Calculations on antiperovskite TlTi₃C with r2SCAN yield an E_hull of 15 meV/atom, a cohesive energy of 5.28 eV atom⁻¹, a D(EF) of 0.58 per eV per atom, a bare electronic specific heat coefficient γ of 6.85 mJ/(mol K²), a density ρ of 7.83 g/cm^3 and a SOC-corrected formation energy of -0.556 eV atom⁻¹. Calculations on In₂ZnLa₂ in C2/m, no. 12 with r2SCAN yield an E_hull of 26 meV/atom, a cohesive energy of 3.42 eV atom⁻¹, a D(EF) of 0.50 per eV per atom, a bare electronic specific heat coefficient γ of 5.85 mJ/(mol K²) and a density ρ of 6.72 g/cm^3.